formula; space group; method; remark; result
Ca2LaAgTe4; P2/m; r²SCAN+rVV10; -; unit cell volume (Z = 1) 254.6 Å³
SnC; P3m1; PET-OMat-S (machine-learned potential); -; unit cell volume (Z = 3) 101.2 Å³
ZrGeO4; Cmmm; hybrid DFT (HSE06); -; "volume of the unit cell 132.6 Å³; number of formula units Z 2"
La3C; R-3m; MACE-MPA-0 (machine-learned potential); -; unit cell volume (hexagonal axes, Z = 3) 356.7 Å³
Zn2Ga2O5; Imma; DFT (r2SCAN); -; "unit-cell volume 1472 Å³; number of atoms in the cell 144; volume per atom 10.22 Å³"
austenite (Fe); -; PET-OMat-S (machine-learned potential); not the ground state; unit cell volume (4 atoms) 41.33 Å³
In2BAlN4; Cm; DFT (PBE); -; "volume of the conventional unit cell (Z = 2) 192.8 Å³; volume per atom 12.05 Å³"
Mg2As2O7; P21/c; DFT (r2SCAN); -; unit cell volume (Z = 4) 499.4 Å³
KTiO6I; P312; SevenNet-l3i5 (machine-learned potential); -; "unit cell volume 141.5 Å³; number of atoms in the cell 9"
MgHg2Te3; Cmc2_1; TM; -; cell volume (24 atoms) 820.4 Å³
Zr3Pd; Cmcm; DFT (r2SCAN); -; "unit cell volume 338.9 Å³; number of formula units Z 4"
In4SSe; C2/m; vdW-DF-cx; -; volume of the unit cell (12 atoms) 322.3 Å³
double perovskite Ca2MgTeO6; -; DFT (PBE); -; "volume of the unit cell (20 atoms) 241.8 Å³; volume per atom 12.09 Å³"
Li2MgGeTe4; I-4; PET-OMat-S (machine-learned potential); -; "cell volume (16 atoms) 514.0 Å³; volume per atom 32.12 Å³"
HfSe2; P2_1/c; PET-MAD-S 1.6 (machine-learned potential); -; "cell volume (Z = 4) 283.3 Å³; volume per atom 23.61 Å³"
TiRu2NiSi2; P4mm; PET-OMat-S (machine-learned potential); -; "unit cell volume 77.30 Å³; number of formula units Z 1; volume per atom 12.88 Å³"